Simulation summary

- orthorhombic ordered Mg0.5Cd0.5PbO2 (Pmm2, #25), same cell size and shape as MgCdSn2O4: r²SCAN+D3(BJ) mean nearest-neighbour distance 2.063 Å, average distance from the Pb site to its 4 nearest neighbors 2.272 Å
- InAlSe2 (Cc), (010) surface, 4.3 Å film: DFT-PBEsol mean nearest-neighbour distance 2.453 Å, z_max − z_min of the slab's atomic positions 3.000 Å, shortest interatomic distance 2.248 Å
- rhombohedral Hf-Mn-Fe compound Hf2Mn3Fe (R-3m, #166), +2% [0001] uniaxial strain, lateral dimensions fixed: DFT-PBEsol mean nearest-neighbour distance 2.565 Å, min. Mn–1NN distance 2.412 Å, longest Mn bond length in the first coordination shell 2.484 Å
- orthorhombic Ir2Si (iridium silicide) (Pnma, #62), (010) face, slab thickness = 4.0 Å: DFT (r2SCAN) mean nearest-neighbour distance 2.408 Å, z_max − z_min of the slab's atomic positions 2.050 Å, shortest interatomic distance 2.400 Å